{"formula": "monoclinic Sr2HfSnO6", "sg": "C2/m, No. 12", "xc": "MACE-MPA-0 (machine-learned potential)", "cell volume (20 atoms) [Å³]": 275.4}
{"formula": "orthorhombic RuNi4Si5", "sg": "Cmmm, No. 65", "xc": "PET-OMat-S (machine-learned potential)", "cell volume (Z = 2) [Å³]": 231.6}
{"formula": "orthorhombic In3PAsSb", "sg": "Imm2, No. 44", "xc": "r2SCAN meta-GGA", "cell volume (12 atoms) [Å³]": 355.7, "volume per atom [Å³]": 29.64}
{"formula": "triclinic C18H14O3", "sg": "P-1, No. 2", "xc": "r²SCAN+rVV10", "cell volume (Z = 2) [Å³]": 617.4}
{"formula": "tetragonal Ag2PS4", "sg": "I-42m, No. 121", "xc": "WC", "cell volume (14 atoms) [Å³]": 323.8}
{"formula": "ZrPt2S2Te4", "sg": "P3m1", "xc": "rVV10", "cell volume (9 atoms) [Å³]": 226.4}
{"formula": "tetragonal Cd4SeSPo2", "sg": "I-4, No. 82", "xc": "r2SCAN meta-GGA", "cell volume [Å³]": 515.9, "number of atoms in the cell": 16}
{"formula": "rhombohedral Ga3AlO6", "sg": "R3, No. 146", "xc": "DFT (PBEsol)", "cell volume (hexagonal axes) [Å³]": 282.3, "number of formula units Z": 3, "volume per atom [Å³]": 9.410}
{"formula": "alpha-nitrogen", "sg": "Pa-3, No. 205", "xc": "HSE06+D3", "remark": "doubtful: two programs disagree under rev-vdW-DF2", "cell volume (8 atoms) [Å³]": 170.4}
{"formula": "Sm2CuAs3O", "sg": "Pnma", "xc": "r2SCAN meta-GGA", "cell volume [Å³]": 547.7, "number of atoms in the cell": 28}
{"formula": "hexagonal CuNi", "sg": "P-6m2, No. 187", "xc": "DFT (PBEsol)", "cell volume (Z = 1) [Å³]": 21.59}
{"formula": "orthorhombic Fe6AlGaGe4", "sg": "Immm, No. 71", "xc": "HSE06 hybrid DFT", "cell volume [Å³]": 371.4, "number of formula units Z": 2}
{"formula": "trigonal Zr2TiN3", "sg": "P-3m1, No. 164", "xc": "rev-vdW-DF2", "cell volume (Z = 1) [Å³]": 67.07}
{"formula": "tetragonal CaTiCu2Ge", "sg": "I-4m2, No. 119", "xc": "PET-OMat-S (machine-learned potential)", "cell volume [Å³]": 178.4, "number of atoms in the cell": 10, "volume per atom [Å³]": 17.84}
{"formula": "tetragonal HfFeRhIn", "sg": "P-42m, No. 111", "xc": "DFT (PBEsol)", "cell volume (Z = 4) [Å³]": 246.6, "volume per atom [Å³]": 15.41}
{"formula": "orthorhombic Ca2MgPd2", "sg": "Immm, No. 71", "xc": "DFT-LDA", "cell volume (10 atoms) [Å³]": 210.6}
{"formula": "rhombohedral TaMoSi2", "sg": "R-3m, No. 166", "xc": "DFT (PBEsol)", "cell volume (hexagonal axes) [Å³]": 191.1, "number of atoms in the cell": 12, "volume per atom [Å³]": 15.93}
{"formula": "cubic GeNF", "sg": "P213, No. 198", "xc": "r2SCAN meta-GGA", "cell volume [Å³]": 137.0, "number of formula units Z": 4, "volume per atom [Å³]": 11.42}
{"formula": "Li6NBr3", "sg": "I4/m", "xc": "r2SCAN meta-GGA", "cell volume (Z = 2) [Å³]": 353.8}
{"formula": "trigonal NaAgCl2", "sg": "P3m1, No. 156", "xc": "vdW-DF2", "cell volume (Z = 3) [Å³]": 287.3}
{"formula": "monoclinic Ti2WAl2", "sg": "C2/m, No. 12", "xc": "HSE06 hybrid DFT", "cell volume [Å³]": 159.4, "number of atoms in the cell": 10, "volume per atom [Å³]": 15.94}
{"formula": "rhombohedral Hf2Ti2CN3", "sg": "R-3m, No. 166", "xc": "DFT (PBE)", "cell volume (hexagonal axes) [Å³]": 261.2, "number of atoms in the cell": 24}
{"formula": "Na3BP2", "sg": "P21/c", "xc": "r2SCAN meta-GGA", "cell volume [Å³]": 547.4, "number of formula units Z": 4}
{"formula": "trigonal Li4IrH3", "sg": "P-3m1, No. 164", "xc": "r2SCAN meta-GGA", "cell volume (8 atoms) [Å³]": 72.24, "volume per atom [Å³]": 9.030}
{"formula": "Ga5As3Se3", "sg": "Pmm2", "xc": "r2SCAN meta-GGA", "cell volume [Å³]": 264.6, "number of atoms in the cell": 11}
{"formula": "monoclinic lithium zinc germanate", "sg": "Pc, No. 7", "xc": "r2SCAN meta-GGA", "cell volume [Å³]": 172.5, "number of formula units Z": 2}
{"formula": "HfTiN", "sg": "P4/nmm", "xc": "DFT-LDA", "cell volume [Å³]": 78.41, "number of formula units Z": 2, "volume per atom [Å³]": 13.07}
{"formula": "hexagonal ZrCu2Al", "sg": "P63/mmc, No. 194", "xc": "DFT (PBEsol)", "cell volume (Z = 2) [Å³]": 120.2}
{"formula": "tetragonal La5CoIn", "sg": "P4/mmm, No. 123", "xc": "DFT (PBEsol)", "cell volume (7 atoms) [Å³]": 196.9, "volume per atom [Å³]": 28.12}
{"formula": "triclinic BaSrPb2Br8", "sg": "P-1, No. 2", "xc": "vdW-DF2", "cell volume [Å³]": 482.7, "number of atoms in the cell": 12, "volume per atom [Å³]": 40.23}
{"formula": "cubic Ag3AsSe4", "sg": "P-43m, No. 215", "xc": "r2SCAN meta-GGA", "cell volume [Å³]": 209.4, "number of formula units Z": 1}
{"formula": "monoclinic Pb16Zn4Ti3SnNb8O48", "sg": "Cm, No. 8", "xc": "r2SCAN meta-GGA", "cell volume (160 atoms) [Å³]": 2179}